Q: What does r²SCAN+U give for monoclinic CMnNa₃O₇Si (space group P2₁/m, no. 11)?
A: The electrons per atom (filled shells, O 2p) is 5.0 and the band centre from the valence band top (filled shells, O 2p) is -3.20 eV.

Q: What does r²SCAN+U give for GdCu(SeO3)2Cl (space group P-1)?
A: The electrons per atom (filled shells, Gd 5d) is 1.1, the band centre from the valence band top (filled shells, Gd 5d) is -3.14 eV, the electrons per atom (filled shells, Gd 4f) is 7.1, the band centre from the valence band top (filled shells, Gd 4f) is -2.93 eV, the electrons per atom (filled shells, Cu 3d) is 9.2 and the band centre from the valence band top (filled shells, Cu 3d) is -3.16 eV.

Task: estimate the r²SCAN+rVV10 result for trigonal BiPt₂Te₃ (space group P-3m1, no. 164).
Answer: electrons per atom (filled shells, Te 5s) 1.9, band centre from the Fermi level (filled shells, Te 5s) -11.99 eV, electrons per atom (filled shells, Te 5p) 4.1 and band centre from the Fermi level (filled shells, Te 5p) -3.85 eV

Task: estimate the r2SCAN result for GaAl7 (space group Fm-3m).
Answer: electrons per atom (filled shells, Ga 4s) 1.1, band centre from the Fermi level (filled shells, Ga 4s) -6.05 eV, electrons per atom (filled shells, Ga 4p) 2.2, band centre from the Fermi level (filled shells, Ga 4p) -4.43 eV, electrons per atom (filled shells, Al 3p) 2.0 and band centre from the Fermi level (filled shells, Al 3p) -4.65 eV

Task: estimate the r2SCAN result for V3Co4B7 (space group Cmcm).
Answer: electrons per atom (filled shells, V 3d) 3.9, band centre from the Fermi level (filled shells, V 3d) -2.67 eV, electrons per atom (filled shells, Co 3d) 7.8, band centre from the Fermi level (filled shells, Co 3d) -2.76 eV, electrons per atom (filled shells, B 2p) 2.7 and band centre from the Fermi level (filled shells, B 2p) -5.33 eV

Task: estimate the r²SCAN+rVV10 result for monoclinic C₁₈H₁₈N₂S₂ (space group Cc, no. 9).
Answer: electrons per atom (filled shells, C 2p) 2.8, band centre from the valence band top (filled shells, C 2p) -5.03 eV, electrons per atom (filled shells, H 1s) 0.7, band centre from the valence band top (filled shells, H 1s) -6.08 eV, electrons per atom (filled shells, N 2p) 3.5 and band centre from the valence band top (filled shells, N 2p) -5.98 eV

Q: What does r²SCAN+rVV10 give for monoclinic AcBi₂Na₃Te₆ (space group C2/m, no. 12)?
A: The electrons per atom (filled shells, Te 5s) is 1.8, the band centre from the valence band top (filled shells, Te 5s) is -9.81 eV, the electrons per atom (filled shells, Te 5p) is 4.7 and the band centre from the valence band top (filled shells, Te 5p) is -1.33 eV.

Task: estimate the r2SCAN result for Heusler GaRu₂Ti.
Answer: electrons per atom (filled shells, Ga 4p) 2.3 and band centre from the Fermi level (filled shells, Ga 4p) -3.19 eV

Q: What does r²SCAN+rVV10 give for monoclinic ordered VTe₁.₅Se₀.₅ (space group C2/m, no. 12)?
A: The electrons per atom (filled shells, Se 4p) is 4.5 and the band centre from the Fermi level (filled shells, Se 4p) is -3.34 eV.

Q: What does r2SCAN give for tetragonal Au₂Ca₂Sr (space group P4/mbm, no. 127)?
A: The electrons per atom (filled shells, Au 5d) is 9.9 and the band centre from the Fermi level (filled shells, Au 5d) is -4.71 eV.

Q: What does r²SCAN+rVV10 give for monoclinic AsCY₄ (space group C2/c, no. 15)?
A: The electrons per atom (filled shells, Y 4d) is 1.9, the electrons per atom (filled shells, C 2p) is 3.4, the band centre from the Fermi level (filled shells, C 2p) is -2.07 eV, the electrons per atom (filled shells, As 4s) is 1.5, the band centre from the Fermi level (filled shells, As 4s) is -10.95 eV and the electrons per atom (filled shells, As 4p) is 3.9.

Q: What does r²SCAN+rVV10 give for orthorhombic Cl₅K₂MgRb (space group Immm, no. 71)?
A: The electrons per atom (filled shells, Rb 4p) is 6.0, the band centre from the valence band top (filled shells, Rb 4p) is -8.74 eV, the electrons per atom (filled shells, K 3p) is 6.0, the band centre from the valence band top (filled shells, K 3p) is -11.32 eV, the electrons per atom (filled shells, Cl 3p) is 5.8 and the band centre from the valence band top (filled shells, Cl 3p) is -1.12 eV.

Q: What does r2SCAN give for monoclinic Al₂Ba₃O₈Y (space group P2/c, no. 13)?
A: The electrons per atom (filled shells, Ba 5p) is 5.9, the band centre from the valence band top (filled shells, Ba 5p) is -10.49 eV, the electrons per atom (filled shells, Y 4d) is 1.3, the band centre from the valence band top (filled shells, Y 4d) is -2.12 eV, the electrons per atom (filled shells, Al 3p) is 0.7 and the band centre from the valence band top (filled shells, Al 3p) is -2.40 eV.

Q: What does r²SCAN+U give for triclinic Ba₅O₁₄V₅ (space group P1, no. 1)?
A: The electrons per atom (filled shells, Ba 5p) is 5.9, the band centre from the Fermi level (filled shells, Ba 5p) is -12.77 eV, the electrons per atom (filled shells, V 3d) is 3.1, the band centre from the Fermi level (filled shells, V 3d) is -3.81 eV, the electrons per atom (filled shells, O 2p) is 5.0 and the band centre from the Fermi level (filled shells, O 2p) is -4.38 eV.

Q: What does r2SCAN give for monoclinic Eu₂O₆S (space group C2/c, no. 15)?
A: The electrons per atom (filled shells, O 2p) is 4.8 and the band centre from the Fermi level (filled shells, O 2p) is -3.32 eV.

Q: What does r²SCAN+rVV10 give for triclinic AlCdI₄ (space group P-1, no. 2)?
A: The electrons per atom (filled shells, Cd 4d) is 10, the band centre from the valence band top (filled shells, Cd 4d) is -7.56 eV, the electrons per atom (filled shells, Al 3p) is 1.8, the electrons per atom (filled shells, I 5p) is 5.3 and the band centre from the valence band top (filled shells, I 5p) is -1.78 eV.